crystal & symmetry & system & theory & remark & result \\
\hline
NbNi & Fd-3m & - & r2SCAN & - & cell volume per atom 14.2 Å^3/atom \\
SnGe$_2$Br$_6$ & P$\bar{3}$m1, No. 164 & - & HSE06 & - & calculated band-gap energy 2.59 eV \\
IrAl$_3$ & P6$_3$/mmc, No. 194 & Mo dopant on an Ir site, 25% Mo doping & PBEsol+DMFT & - & highest long-lived on-site d-electron moment in the paramagnetic (PM) phase 0.180 Bohr magnetons; largest equal-time local magnetic moment of any d shell 1.686 Bohr magnetons \\
chalcopyrite MgSnSb$_2$ & - & Sb on the Sn site & r2SCAN+rVV10 with HSE06 band edges & - & PL band width W(300 K) for hole capture by the 0 state 0.18 eV \\
body-centered tetragonal indium & - & dilute limit of Ti doping & r2SCAN & it replaces In & solution enthalpy referenced to the pure solute element 0.23 eV; ΔH$_{sol}$ at saturation 1.11 eV; solute misfit volume -18.1 Å³ per solute atom; μ$_{solute}$ 1.5 Bohr magnetons \\
Ca$_2$Ag$_3$InGe$_4$ & P$\bar{4}$m2, No. 115 & - & r2SCAN & - & In NQCC (absolute value) 79.9 MHz; highest In NQR frequency 13.3 MHz \\
PbZn$_3$Se$_2$Te$_2$ & R3m, No. 160 & - & HSE06 & - & formation energy per atom -0.58 eV/atom \\
Hf$_3$NbAl$_8$ & R3m, No. 160 & - & r2SCAN & - & interband imaginary permittivity ε″ at 0.5 eV 66; interband imaginary permittivity ε″ at 0.75 eV 41; interband imaginary permittivity ε″ at 1 eV 35; interband imaginary permittivity ε″ at 1.25 eV 29; interband imaginary permittivity ε″ at 1.5 eV 26; interband imaginary permittivity ε″ at 2 eV 30 \\
AcSF & P4/nmm, No. 129 & missing F atom & r2SCAN with HSE06 band edges & - & ZPL energy for hole capture by the 0 charge state 2.71 eV; reorganisation energy λ for hole capture by a centre of charge 0 0.65 eV; mean energy of the phonons coupled to hole capture by a centre of charge 0 22 meV; Huang–Rhys factor (lower bound) for hole capture in the 0 charge state 29.0; classical hole capture barrier (q = 0) 1.62 eV; luminescence peak if a centre of charge 0 captures a hole radiatively 2.06 eV \\
La15CuO24 & I4/m & - & HSEsol & - & cell volume per atom 16.4 Å^3/atom \\
KBr & - & Schottky pair, rock-salt & HSE06 & - & formation energy in the dilute limit (unbound, fully charged defects) 2.01 eV \\
KNaAu2Te2 & Amm2, #38 & - & r2SCAN & - & calculated lowest direct bandgap 2.206 eV \\
ZrGeTe$_4$ & Cmc2$_1$, No. 36 & H at an interstitial site, growth conditions most conducive to defect formation & r2SCAN+rVV10 with HSE06 band edges & - & midgap formation energy 1.48 eV \\
Y$_5$ZnAl$_4$ & P4/mmm, No. 123 & - & r2SCAN & - & Drude plasma frequency 3.21 eV; RMS Fermi velocity 4.83 ×10⁵ m/s; ρλ 25.1 ×10⁻¹⁶ Ω m²; smallest principal plasma frequency 2.38 eV; ω$_p$,max 3.55 eV; resistivity–mean free path product along the best axis 20.3 ×10⁻¹⁶ Ω m² \\
FeCo$_3$Si$_4$ & R3, No. 146 & - & r2SCAN & - & modulus of rigidity 137 GPa; Young's modulus (Y) 341 GPa \\
MoRu$_3$ & P6$_3$/mmc, No. 194 & - & PBEsol & without LO-TO splitting & maximum zone-center phonon frequency (no LO-TO splitting) 239 1/cm \\
PuO & R$\bar{3}$m, No. 166 & uniaxial strain ε = +2.4% along [1$\bar{1}$00] & PBEsol & - & highest spin moment of any atom 4.229 Bohr magnetons; strain-induced change in total energy 5.454 meV/atom; applied uniaxial stress (σ > 0 for tension) 4.754 GPa \\
Sn$_3$B$_3$O$_7$F & Pna2$_1$, No. 33 & - & r2SCAN & - & O 2p PDOS per atom integrated over occupied states 4.9; barycentre of the filled part of the O 2p band referenced to the valence band edge E$_v$ -4.27 eV; F 2p PDOS per atom integrated over occupied states 5.6; barycentre of the filled part of the F 2p band referenced to the valence band edge E$_v$ -4.27 eV \\
aluminum nitride (AlN) & - & complex of a Ca dopant on an Al site and a Ge dopant on an Al site & r2SCAN & - & binding energy (Ca$_{\mathrm{Al}}^{1+}$ + Ge$_{\mathrm{Al}}^{1+}$ -> (Ca$_{\mathrm{Al}}$–Ge$_{\mathrm{Al}}$)$^{2+}$, energy released on pairing) -0.16 eV; binding energy (Ca$_{\mathrm{Al}}^{0}$ + Ge$_{\mathrm{Al}}^{1+}$ -> (Ca$_{\mathrm{Al}}$–Ge$_{\mathrm{Al}}$)$^{1+}$, energy released on pairing) 0.19 eV; binding energy (Ca$_{\mathrm{Al}}^{1-}$ + Ge$_{\mathrm{Al}}^{1+}$ -> (Ca$_{\mathrm{Al}}$–Ge$_{\mathrm{Al}}$)$^{0}$, energy released on pairing) 0.59 eV; binding energy (Ca$_{\mathrm{Al}}^{1-}$ + Ge$_{\mathrm{Al}}^{1-}$ -> (Ca$_{\mathrm{Al}}$–Ge$_{\mathrm{Al}}$)$^{2-}$, energy released on pairing) -0.14 eV \\
IrSi$_2$ & I4/mcm, No. 140 & - & HSE06 & - & lowest zone-center optical phonon frequency (negative if imaginary) 91.48 1/cm \\
AgSn3Cl7 & P21 & - & r2SCAN+rVV10 & - & E$_{hull}$ 45 meV/atom; cohesive energy per atom 3.14 eV/atom; calculated density 3.82 g/cc; energy of formation including the spin-orbit interaction -1.066 eV/atom \\
SrRhAg & Imma, No. 74 & - & r2SCAN & - & worst-axis resistivity scaling figure of merit ρ$_0$ × λ 21.6 ×10⁻¹⁶ Ω m² \\
CsClF & I4/mmm, No. 139 & - & PBEsol & - & ε(0) 9.4 \\
delafossite silver aluminate & R$\bar{3}$m, No. 166 & electron carriers & r2SCAN + spin-orbit coupling & - & S at carrier concentration 1e+18 cm⁻³ and T = 300 K -439 uV/K; S at carrier concentration 1e+19 cm⁻³ and T = 300 K -246 uV/K; S at carrier concentration 1e+20 cm⁻³ and T = 300 K -90 uV/K; S at carrier concentration 1e+21 cm⁻³ and T = 300 K -25 uV/K \\